Calculated properties

With r2SCAN meta-GGA, we obtain for ScCo₂Ge₂ (#139) a volume of the unit cell (10 atoms) of 145.8 Å³.

Calculations on Ga3AlP2As2 (Amm2) with r2SCAN meta-GGA yield a volume of the unit cell (16 atoms) of 344.3 Å³.